Mn3Ir4Al (space group Pmmm); r2SCAN; net moment 0.00 μB/atom
SrPtN (space group #123); r2SCAN; bulk modulus 100 GPa
Dy₆IrO₁₂ (space group #148); r2SCAN; mean electron mass 23.00 m_e
Pd₅Au₂Te (space group #139); r2SCAN; resistivity times mean free path along worst axis 11.8 ×10⁻¹⁶ Ω m²
Cs2LiAlP2 (space group Ibam); r2SCAN+rVV10; mean Bader basin volume (Cs) 36.0 Å³; mean Bader basin volume (Li) 3.9 Å³; mean Bader basin volume (Al) 6.5 Å³; mean Bader basin volume (P) 38.6 Å³
Ge₀.₇₅Pd₀.₂₅S (space group #62), randomly mixed alloy; HSE06 (remark: The cell didn't keep the structure that is given, since its atoms moved up to 1.0 Å from their sites, so its values are those of a distorted form); calculated band gap 0.37 eV
SrV₂O₄ (space group #59); HSE06; calculated least direct gap 2.59 eV
Ge₅As₂Te₈ (space group #164); r2SCAN+rVV10; volume 26.8 Å³/atom
FeNi₄Rh₄ (space group #139); r2SCAN; interband ε2 (3 eV) 17; interband ε2 (5 eV) 5.7
NiMnSe₂ (space group #123); r2SCAN+rVV10; interband ε2 (0.5 eV) 0.41; interband ε2 (0.75 eV) 5.1; interband ε2 (1 eV) 9.7; interband ε2 (1.25 eV) 8.7; interband ε2 (1.5 eV) 9.0; interband ε2 (2 eV) 16
junction between BiScO₃ and BiAl₀.₅Lu₀.₅O₃, strained to BiAl₀.₅Lu₀.₅O₃ (001); a dielectric-dependent hybrid with spin–orbit coupling (remark: this method failed a lab check: barrier for electrons); electron barrier from the first layer into the second -0.262 eV
Ag₂ZnSiTe₄ (space group #82), cobalt atom occupying a zinc lattice site; HSE06; transition level above valence band (0/-1) 1.20 eV; transition level below conduction band (0/-1) 0.36 eV
CsCrP₂O₇ (space group #14); r2SCAN+U; gap slope with pressure 46.1 meV/GPa; calculated gap slope with log volume -3.14 eV; calculated least direct gap slope with log volume -3.17 eV; log moment slope with log volume 0.03; hydrostatic bulk modulus 68.0 GPa
ScPS₄ (space group #2); r2SCAN+rVV10; vibrational free energy (50 K) 50 meV/atom; vibrational free energy (100 K) 48 meV/atom; vibrational free energy (200 K) 35 meV/atom; vibrational free energy (298 K) 13 meV/atom; vibrational free energy (600 K) -93 meV/atom; vibrational free energy (1000 K) -291 meV/atom
PdIn₆Ga₂O₈ (space group #225); r2SCAN with spin–orbit coupling (remark: The undoped crystal's own electrons and holes change the coefficient by 10 μV/K or more up to 10¹⁸ per cm³ at 900 K, and the second set's often at heavier doping and lower temperature too. Those values hang on the gap, and on giving electrons and holes the same relaxation time. r2SCAN usually makes a gap too narrow. HSE06 gives these bands a gap of 1.86 eV; The holes are so heavy that they may hop rather than move in bands, which the calculation assumes); undoped Seebeck coefficient (900 K) -588 μV/K
C₄H₁₄B₅NO₁₁ (space group #2); r2SCAN+rVV10; field gradient Vzz (N) -2.07 ×10²¹ V/m²; field gradient's asymmetry (N) 0.82; quadrupole coupling size (N) 1.03 MHz; highest NQR line (N) 0.979 MHz
C13H10F2N2O3 (space group P-1); r2SCAN+rVV10; mean Bader charge (C) 0.42 e; mean Bader charge (H) 0.23 e; mean Bader charge (O) -1.24 e; mean Bader charge (N) -1.35 e; mean Bader charge (F) -0.69 e
Sr₄LaTe₅ (space group #139); r2SCAN+rVV10; mean Bader basin volume (Sr) 20.4 Å³; mean Bader basin volume (La) 25.7 Å³; mean Bader basin volume (Te) 50.7 Å³
YAuSb (space group P63/mmc); r2SCAN; shear modulus 34.9 GPa; Young's modulus 91.3 GPa; Poisson ratio 0.31; density 9.17 g/cm³; hydrostatic bulk modulus 75.6 GPa; universal anisotropy index 0.59
Tl₂IrI₂Br₄ (space group #12); r2SCAN+rVV10; electron mass within layers 1.7 m_e; electron density of states mass 2.2 m_e; effective density of conduction states at 300 K 8e+19 per cm³; distance to the next conduction band of its spin 0.01 eV; hole mass 1.4 m_e; hole mass within layers 1.3 m_e
La₂AsSe (space group #141); r2SCAN+rVV10; unscreened plasma energy of free electrons 4.18 eV; least unscreened plasma energy over polarisations 3.99 eV; lowest plasmon 1.45 eV; width of clear window above plasmon 0.40 eV; sunlight absorbed by an opaque piece 59 %; daylight through a 10 nm film 62 %
CrTiBr₆ (space group #15); HSE06; calculated least direct gap 2.18 eV
NaMgCl₃ (space group #148); r2SCAN; gap slope with pressure 150 meV/GPa; calculated gap slope with log volume -4.71 eV; calculated least direct gap slope with log volume -4.65 eV; hydrostatic bulk modulus 31.4 GPa
Rb₂HgH₄ (space group #11); r2SCAN; density 3.84 g/cm³; cohesive energy 1.78 eV/atom